When rhombohedral Au2 Na3 (R-3c) is calculated with r2SCAN, the ΔHf is -0.3 eV atom⁻¹.